vdW-DF3-opt1 run on In3Al2As2P3 (Imm2, #44) finished: unit cell volume = 489.9 Å³, number of formula units Z = 2, volume per atom = 24.49 Å³
PBE+D3(BJ) run on β-Bi2Pd finished: volume of the unit cell = 144.3 Å³, number of atoms in the cell = 6